Simulation summary

Calculations on N incorporated on the O sublattice in double perovskite NbInSr<sub>2</sub>O<sub>6</sub> (space group P2<sub>1</sub>/c) (Wyck. 4e, frac. coords 0.19 0.21 0.46, defect's lowest-energy growth limit) with r2SCAN with HSE06 band edges (remark: further charges may be stable) yield a defect formation enthalpy with the Fermi energy at midgap of 2.19 eV.
With r2SCAN+rVV10 with HSE06 band edges, we obtain for Fm-3m Au(111) on Pnnm InS(010) (remark: this method failed a lab check: a barrier's change between two metals on one substrate) a Schottky barrier Φ<sub>n</sub> of 0.954 eV and a Schottky barrier Φ<sub>p</sub> of 0.933 eV.
With r2SCAN, we obtain for Nb<sub>2</sub>YB<sub>6</sub> (space group P6/mmm) a formation energy per atom of -0.74 eV/atom.
Calculations on Zr2Ga on GaSb(001) with r2SCAN yield an interface energy E<sub>int</sub> of 0.28 J/m².
Calculations on V<sub>2</sub>ZrNa<sub>3</sub>S<sub>6</sub> (space group C2/m) with r2SCAN yield an asymptotic Curie temperature of -24 K.
Calculations on half-Heusler PtScSb (space group F-43m) with derived from the RPA on a second structure type (on r2SCAN's orbitals) yield an absolute value of ΔE<sub>RPA</sub> relative to the ZrBeSi structure type of 355 meV per atom.
With r2SCAN, we obtain for NpPd3 (space group Pm-3m) an energy above the convex hull of 0.0 meV per atom, an atomization energy per atom of 4.89 eV/atom, a density of 13.15 g/cm3 and a DFT+SOC formation energy of -0.726 eV/atom.
With r2SCAN, we obtain for Au<sub>3</sub>CuSr<sub>4</sub> (space group Pmm2) a shear modulus of elasticity of 18.6 GPa, a Young's modulus of 48.1 GPa, a ν of 0.29, a density of 7.14 g/cm3, an inverse volume compressibility of 38.9 GPa and a universal elastic anisotropy (A<sub>U</sub>) of 0.16.